{"compound": "Ba3SrIr", "space_group": "Cc", "method": "r²SCAN+rVV10", "remark": "metallic, and in good metals electrons carry most of the heat", "B/G": 1.70, "compressional wave velocity [km s⁻¹]": 2.09, "transverse elastic wave velocity vt [km s⁻¹]": 1.20, "average acoustic velocity [km s⁻¹]": 1.33, "Debye temp. [K]": 108, "κL,min [W m-1 K-1]": 0.19}
{"compound": "tetragonal La₂ScPt₄Zn₃", "space_group": "P-4m2, No. 115", "method": "r2SCAN", "remark": "metallic, and in good metals electrons carry most of the heat", "B/G": 4.08, "compressional wave velocity [km s⁻¹]": 3.72, "transverse elastic wave velocity vt [km s⁻¹]": 1.60, "average acoustic velocity [km s⁻¹]": 1.81, "Debye temp. [K]": 198, "κL,min [W m-1 K-1]": 0.52}
{"compound": "Pr2Tl", "space_group": "Pmmn", "method": "r2SCAN", "remark": "metallic, and in good metals electrons carry most of the heat", "B/G": 2.40, "compressional wave velocity [km s⁻¹]": 2.98, "transverse elastic wave velocity vt [km s⁻¹]": 1.54, "average acoustic velocity [km s⁻¹]": 1.73, "Debye temp. [K]": 162, "κL,min [W m-1 K-1]": 0.34}
{"compound": "Ta4RhPt3", "space_group": "C2/m", "method": "r2SCAN", "remark": "metallic, and in good metals electrons carry most of the heat", "B/G": 2.21, "compressional wave velocity [km s⁻¹]": 4.81, "transverse elastic wave velocity vt [km s⁻¹]": 2.56, "average acoustic velocity [km s⁻¹]": 2.86, "Debye temp. [K]": 338, "κL,min [W m-1 K-1]": 0.87}
{"compound": "Ba2GaGe", "space_group": "Amm2", "method": "r2SCAN", "remark": "metallic, and in good metals electrons carry most of the heat", "B/G": 1.53, "compressional wave velocity [km s⁻¹]": 3.25, "transverse elastic wave velocity vt [km s⁻¹]": 1.92, "average acoustic velocity [km s⁻¹]": 2.13, "Debye temp. [K]": 195, "κL,min [W m-1 K-1]": 0.37}
{"compound": "trigonal Ba₃P₂O₂S₆", "space_group": "P-3m1, No. 164", "method": "r²SCAN+rVV10", "B/G": 2.56, "compressional wave velocity [km s⁻¹]": 3.95, "transverse elastic wave velocity vt [km s⁻¹]": 2.00, "average acoustic velocity [km s⁻¹]": 2.24, "Debye temp. [K]": 231, "κL,min [W m-1 K-1]": 0.53}
{"compound": "trigonal strontium perrhenate", "space_group": "P-3m1, No. 164", "method": "r²SCAN+rVV10", "B/G": 2.58, "compressional wave velocity [km s⁻¹]": 2.82, "transverse elastic wave velocity vt [km s⁻¹]": 1.43, "average acoustic velocity [km s⁻¹]": 1.60, "Debye temp. [K]": 187, "κL,min [W m-1 K-1]": 0.49}
{"compound": "orthorhombic YCuO₃", "space_group": "Pbcm, No. 57", "method": "r2SCAN", "B/G": 2.14, "compressional wave velocity [km s⁻¹]": 6.54, "transverse elastic wave velocity vt [km s⁻¹]": 3.51, "average acoustic velocity [km s⁻¹]": 3.92, "Debye temp. [K]": 509, "κL,min [W m-1 K-1]": 1.4}
{"compound": "tetragonal Mn₂Pt₉Ag", "space_group": "P4/mmm, No. 123", "method": "r2SCAN", "remark": "metallic, and in good metals electrons carry most of the heat", "B/G": 2.93, "compressional wave velocity [km s⁻¹]": 4.25, "transverse elastic wave velocity vt [km s⁻¹]": 2.06, "average acoustic velocity [km s⁻¹]": 2.31, "Debye temp. [K]": 278, "κL,min [W m-1 K-1]": 0.76}
{"compound": "monoclinic CuInSeS", "space_group": "Cc, No. 9", "method": "r2SCAN", "B/G": 2.64, "compressional wave velocity [km s⁻¹]": 4.38, "transverse elastic wave velocity vt [km s⁻¹]": 2.19, "average acoustic velocity [km s⁻¹]": 2.46, "Debye temp. [K]": 258, "κL,min [W m-1 K-1]": 0.61}
{"compound": "orthorhombic Y₅SbSe₄", "space_group": "Immm, No. 71", "method": "r²SCAN+rVV10", "remark": "metallic, and in good metals electrons carry most of the heat", "B/G": 2.07, "compressional wave velocity [km s⁻¹]": 4.76, "transverse elastic wave velocity vt [km s⁻¹]": 2.58, "average acoustic velocity [km s⁻¹]": 2.88, "Debye temp. [K]": 294, "κL,min [W m-1 K-1]": 0.65}
{"compound": "tetragonal Ca₆MgIn", "space_group": "I4/mmm, No. 139", "method": "r2SCAN", "remark": "metallic, and in good metals electrons carry most of the heat", "B/G": 1.63, "compressional wave velocity [km s⁻¹]": 4.37, "transverse elastic wave velocity vt [km s⁻¹]": 2.54, "average acoustic velocity [km s⁻¹]": 2.82, "Debye temp. [K]": 254, "κL,min [W m-1 K-1]": 0.48}
{"compound": "NiV2Te6", "space_group": "C2/m", "method": "r²SCAN+rVV10", "remark": "metallic, and in good metals electrons carry most of the heat", "B/G": 2.29, "compressional wave velocity [km s⁻¹]": 2.83, "transverse elastic wave velocity vt [km s⁻¹]": 1.49, "average acoustic velocity [km s⁻¹]": 1.66, "Debye temp. [K]": 169, "κL,min [W m-1 K-1]": 0.38}
{"compound": "triclinic C₈H₁₄O₈", "space_group": "P-1, No. 2", "method": "r²SCAN+rVV10", "B/G": 1.86, "compressional wave velocity [km s⁻¹]": 4.35, "transverse elastic wave velocity vt [km s⁻¹]": 2.44, "average acoustic velocity [km s⁻¹]": 2.71, "Debye temp. [K]": 400, "κL,min [W m-1 K-1]": 1.3}
{"compound": "rhombohedral LaMg₂Zn₂In₂", "space_group": "R-3m, No. 166", "method": "r2SCAN", "remark": "metallic, and in good metals electrons carry most of the heat", "B/G": 1.41, "compressional wave velocity [km s⁻¹]": 4.42, "transverse elastic wave velocity vt [km s⁻¹]": 2.67, "average acoustic velocity [km s⁻¹]": 2.95, "Debye temp. [K]": 307, "κL,min [W m-1 K-1]": 0.66}
{"compound": "Zr3Bi", "space_group": "P21/m", "method": "r2SCAN", "remark": "metallic, and in good metals electrons carry most of the heat", "B/G": 2.31, "compressional wave velocity [km s⁻¹]": 4.07, "transverse elastic wave velocity vt [km s⁻¹]": 2.13, "average acoustic velocity [km s⁻¹]": 2.38, "Debye temp. [K]": 245, "κL,min [W m-1 K-1]": 0.55}